Calculated properties

Within r2SCAN + SOC, hexagonal Na3Sr3AlP4 in P6_3mc is found to have a valence-band spin-splitting energy of 0.00 meV and a CB spin splitting of 0.00 meV.
orthorhombic Ga2GeO5 in Pnnm was studied in r2SCAN + SOC, where its valence-band spin-splitting energy equals 0.00 meV, its valence-band spin-splitting strength αv equals 0.00 eV Å, its CB spin splitting equals 0.00 meV and its conduction-band spin-splitting constant α equals 0.00 eV Å.
monoclinic Tl3BS4 in C2 was studied in r2SCAN + SOC, where its valence-band spin-splitting energy equals 63 meV, its CB spin splitting equals 220 meV and its conduction-band spin-splitting constant α equals 1.2 eV Å.
Within r2SCAN + SOC, Na4Ti5O12 in P-3 is found to have a valence-band spin-splitting energy of 0.00 meV, a valence-band spin-splitting strength αv of 0.00 eV Å, a CB spin splitting of 0.00 meV and a conduction-band spin-splitting constant α of 0.00 eV Å.
Within r2SCAN + SOC, hexagonal Y2CS in P6_3/mmc is found to have a valence-band spin-splitting energy of 0.00 meV, a valence-band spin-splitting strength αv of 0.00 eV Å, a CB spin splitting of 0.00 meV and a conduction-band spin-splitting constant α of 0.00 eV Å.
Within r2SCAN + SOC, trigonal Nb3SeI6Br in P3m1 is found to have a valence-band spin-splitting energy of 26 meV, a valence-band spin-splitting strength αv of 0.18 eV Å, a CB spin splitting of 0.00 meV and a conduction-band spin-splitting constant α of 0.06 eV Å.
Within r2SCAN + SOC, monoclinic La2MoO6 in P2_1/c is found to have a valence-band spin-splitting energy of 0.00 meV, a valence-band spin-splitting strength αv of 0.00 eV Å, a CB spin splitting of 0.00 meV and a conduction-band spin-splitting constant α of 0.00 eV Å.
Within r2SCAN + SOC, orthorhombic YCuO3 in Pbcm is found to have a valence-band spin-splitting energy of 0.00 meV, a valence-band spin-splitting strength αv of 0.00 eV Å, a CB spin splitting of 0.00 meV and a conduction-band spin-splitting constant α of 0.00 eV Å.
BaY2ZnO5 in Pnma was studied in r2SCAN + SOC, where its valence-band spin-splitting energy equals 0.00 meV, its valence-band spin-splitting strength αv equals 0.00 eV Å, its CB spin splitting equals 0.00 meV and its conduction-band spin-splitting constant α equals 0.00 eV Å.
rhombohedral La3O3S in R-3 was studied in r2SCAN + SOC, where its valence-band spin-splitting energy equals 0.00 meV, its valence-band spin-splitting strength αv equals 0.00 eV Å, its CB spin splitting equals 0.00 meV and its conduction-band spin-splitting constant α equals 0.00 eV Å.
Within r2SCAN + SOC, tetragonal ZnAl2S4 in I-4 is found to have a valence-band spin-splitting energy of 0.00 meV and a CB spin splitting of 0.00 meV.
Within r2SCAN + SOC, rhombohedral SrAgSBr in R-3m is found to have a valence-band spin-splitting energy of 0.00 meV, a valence-band spin-splitting strength αv of 0.00 eV Å, a CB spin splitting of 0.00 meV and a conduction-band spin-splitting constant α of 0.00 eV Å.
monoclinic Sr2CeCu2S5 in C2/m was studied in r2SCAN + SOC, where its valence-band spin-splitting energy equals 0.00 meV, its valence-band spin-splitting strength αv equals 0.00 eV Å, its CB spin splitting equals 0.00 meV and its conduction-band spin-splitting constant α equals 0.00 eV Å.
Within r2SCAN + SOC, monoclinic GaGeBr5 in Cc is found to have a valence-band spin-splitting energy of 10 meV, a valence-band spin-splitting strength αv of 0.21 eV Å and a CB spin splitting of 12 meV.
Within r2SCAN + SOC, Te2O3F3 in R-3 is found to have a valence-band spin-splitting energy of 0.00 meV, a valence-band spin-splitting strength αv of 0.00 eV Å, a CB spin splitting of 0.00 meV and a conduction-band spin-splitting constant α of 0.00 eV Å.
orthorhombic K2NaLiSe2 in Ibam was studied in r2SCAN + SOC, where its valence-band spin-splitting energy equals 0.00 meV, its valence-band spin-splitting strength αv equals 0.00 eV Å, its CB spin splitting equals 0.00 meV and its conduction-band spin-splitting constant α equals 0.00 eV Å.
monoclinic Cs2CeI4Cl2 in C2/m was studied in r2SCAN + SOC, where its valence-band spin-splitting energy equals 0.00 meV, its valence-band spin-splitting strength αv equals 0.00 eV Å, its CB spin splitting equals 0.00 meV and its conduction-band spin-splitting constant α equals 0.00 eV Å.
rhombohedral KLuTe2 in R-3m was studied in r2SCAN + SOC, where its valence-band spin-splitting energy equals 0.00 meV, its valence-band spin-splitting strength αv equals 0.00 eV Å, its CB spin splitting equals 0.00 meV and its conduction-band spin-splitting constant α equals 0.00 eV Å.